Calculated properties

Zr$_{3}$C$_{2}$O (C2/m)
functional: r2SCAN
imaginary part of the interband dielectric function at 0.5 eV: 35
imaginary part of the interband dielectric function at 0.75 eV: 35
imaginary part of the interband dielectric function at 1 eV: 25
imaginary part of the interband dielectric function at 1.25 eV: 22
imaginary part of the interband dielectric function at 1.5 eV: 13
imaginary part of the interband dielectric function at 2 eV: 5.6

Mn$_{3}$NiAl$_{4}$ (P4/mmm)
functional: r2SCAN
imaginary part of the interband dielectric function at 0.5 eV: 56
imaginary part of the interband dielectric function at 0.75 eV: 44
imaginary part of the interband dielectric function at 1 eV: 33
imaginary part of the interband dielectric function at 1.25 eV: 27
imaginary part of the interband dielectric function at 1.5 eV: 21
imaginary part of the interband dielectric function at 2 eV: 16

TiSe$_{2}$ (P6$_{3}$mc)
functional: r2SCAN+rVV10
imaginary part of the interband dielectric function at 0.5 eV: 4.2
imaginary part of the interband dielectric function at 0.75 eV: 11
imaginary part of the interband dielectric function at 1 eV: 12
imaginary part of the interband dielectric function at 1.25 eV: 15
imaginary part of the interband dielectric function at 1.5 eV: 27
imaginary part of the interband dielectric function at 2 eV: 8.0

Ca$_{4}$AuGa (C2/c)
functional: r2SCAN
imaginary part of the interband dielectric function at 3 eV: 2.9
imaginary part of the interband dielectric function at 5 eV: 4.0

CaLa$_{2}$SnN (P4/mmm)
functional: r2SCAN+rVV10
imaginary part of the interband dielectric function at 3 eV: 12
imaginary part of the interband dielectric function at 5 eV: 8.1

ZnAs (Cm)
functional: r2SCAN
imaginary part of the interband dielectric function at 3 eV: 12
imaginary part of the interband dielectric function at 5 eV: 11

AuAlSn (P4/nmm)
functional: r2SCAN
imaginary part of the interband dielectric function at 3 eV: 12
imaginary part of the interband dielectric function at 5 eV: 3.8

In$_{3}$SnSe$_{4}$ (I4/mmm)
functional: r2SCAN+rVV10
imaginary part of the interband dielectric function at 3 eV: 23
imaginary part of the interband dielectric function at 5 eV: 7.0